DFT results

Formula, Case, Functional, Remark, Result
Sn in place of Ga at the interface of Pt(110) on β-Ga2O3(100), 1.89×10¹⁴ per cm², hybrid DFT (HSE06), a lone dopant may differ; an idealized interface; the same calculation in r2SCAN failed its lab check on Si and Ge, "substitutional impurity energy on the Ga site in bulk β-Ga2O3, relative to the main interface site 1.81 eV; ΔE(X_Ga, 4th atomic layer of β-Ga2O3) vs. main interface site 1.67 eV; substitutional site energy on the Ga site in the first atomic layer of β-Ga2O3, relative to the main interface site 0.00 eV"
Sn in place of Ge or Si at the interface of PtSi(110) on Si0.5Ge0.5(111), 1.25×10¹⁴ per cm², hybrid DFT (HSE06), an idealized interface; the same calculation in r2SCAN failed its lab check, energy at the Si site in bulk Si0.5Ge0.5 relative to the main interface site 0.39 eV; site energy for Si-site substitution in the third atomic plane of Si0.5Ge0.5 (referenced to the main interfacial site) 0.21 eV; energy at the Si site in the second atomic layer of PtSi relative to the main interface site 0.08 eV; site energy for Si-site substitution in the third atomic plane of PtSi (referenced to the main interfacial site) 0.00 eV; energy at the Si site in bulk PtSi relative to the main interface site 0.70 eV
In substituting for Si at the Si(110)/SiO2 interface (graded model), sheet concentration of 1.59×10¹⁴ atoms/cm², hybrid DFT (HSE06), energies inside the insulator are largely the cost of charging the slab; an idealized interface; this method failed its lab check, energy with respect to the main interfacial site when replacing Si in the silicon interior 0.40 eV; energy for Si-site substitution in the second atomic layer of Si with respect to the main interfacial site 0.00 eV
Be_Ga or Be_In at the In0.25Ga0.75N/GaN(0001) interface, sheet concentration of 2.85×10¹⁴ atoms/cm², DFT (r2SCAN), -, "energy at the Ga site in bulk GaN relative to the main interface site 0.23 eV; ΔE vs. main interface site (replacing Ga, GaN atomic layer 5) 0.22 eV; site energy for Ga-site substitution in the third atomic plane of GaN (referenced to the main interfacial site) 0.23 eV; energy of the Ga-site substitutional defect in the first atomic layer on the GaN side, relative to the primary interface site 0.17 eV; energy at the Ga site in the second atomic layer of In0.25Ga0.75N relative to the main interface site 0.00 eV; energy at the Ga site in bulk In0.25Ga0.75N relative to the main interface site -0.12 eV"
N in place of Si at the interface of MoSi2(110) on Si(001), 1.12×10¹⁴ per cm², DFT (r2SCAN), another sort of site lies lower; an idealized interface; this method failed its lab check, "relative energy when substituting for Si in the first Si atomic layer (main interface site = 0) 0.25 eV; energy of the Si-site substitutional defect in the first atomic layer on the MoSi2 side, relative to the primary interface site 0.00 eV; energy at the Si site in bulk MoSi2 relative to the main interface site 3.54 eV; energy at the Mo site in bulk MoSi2 relative to the main interface site 3.37 eV; energy difference, bulk interstitial in MoSi2 minus principal interface site 3.33 eV"
Se_Ge or Se_Si at the SiO2/Si0.5Ge0.5(001) interface, sheet concentration of 1.62×10¹⁴ atoms/cm², DFT (r2SCAN), another sort of site lies lower; energies inside the oxide are probably several eV too high; a lone dopant may differ; an idealized interface; this method failed its lab check, "energy at the Si site in the second atomic layer of Si0.5Ge0.5 relative to the main interface site 0.00 eV; energy of the Si-site substitutional defect in the first atomic layer on the Si0.5Ge0.5 side, relative to the primary interface site 2.78 eV; substitutional site energy on the O site at the interface, relative to the main interface site -1.53 eV; energy at the Si site in bulk SiO2 relative to the main interface site 7.67 eV; energy at the O site in bulk SiO2 relative to the main interface site -1.32 eV"
Al substituting for Ge at the NiGe(010)/Ge(001) interface, sheet concentration of 1.55×10¹⁴ atoms/cm², hybrid DFT (HSE06), a lone dopant may differ; an idealized interface; the same calculation in r2SCAN failed its lab check, energy with respect to the main interfacial site when replacing Ge in the germanium interior 1.28 eV; energy change on moving the impurity from the main interface site to a substitutional site in the third atomic layer of Ge 0.98 eV; energy at the Ge site in the second atomic layer of NiGe relative to the main interface site 0.15 eV; site energy for Ge-site substitution in the third atomic plane of NiGe (referenced to the main interfacial site) 0.00 eV; energy at the Ge site in bulk NiGe relative to the main interface site 0.23 eV
fluorine interstitial at the interface between In0.5Al0.5As and the In0.5Ga0.5As(001) substrate, sheet concentration of 1.44×10¹⁴ atoms/cm², hybrid DFT (HSE06), -, "energy difference, bulk interstitial in In0.5Ga0.5As minus principal interface site 0.74 eV; energy of the interstitial configuration at the interface, measured from the primary interface site 0.00 eV; energy difference, bulk interstitial in In0.5Al0.5As minus principal interface site 0.05 eV"
substitutional Te on the As site at the In0.5Al0.5As/In0.5Ga0.5As(001) interface, sheet concentration of 1.44×10¹⁴ atoms/cm², hybrid DFT (HSE06), -, "energy at the As site in bulk In0.5Ga0.5As relative to the main interface site -0.06 eV; site energy for As-site substitution in the third atomic plane of In0.5Ga0.5As (referenced to the main interfacial site) 0.00 eV; energy of the As-site substitutional defect in the first atomic layer on the In0.5Ga0.5As side, relative to the primary interface site 0.06 eV; energy at the As site in bulk In0.5Al0.5As relative to the main interface site 0.21 eV"
N_Ge or N_Si at the Si0.5Ge0.5/Si(111) interface, sheet concentration of 1.95×10¹⁴ atoms/cm², hybrid DFT (HSE06), another sort of site lies lower; the alloy is an ordered stand-in, "energy with respect to the main interfacial site when replacing Si in the silicon interior 0.18 eV; energy of the interstitial configuration at the interface, measured from the primary interface site -0.20 eV; energy of the Si-site substitutional defect in the first atomic layer on the Si0.5Ge0.5 side, relative to the primary interface site 0.01 eV; energy of the Ge-site substitutional defect in the first atomic layer on the Si0.5Ge0.5 side, relative to the primary interface site 0.00 eV; energy at the Ge site in bulk Si0.5Ge0.5 relative to the main interface site 0.30 eV"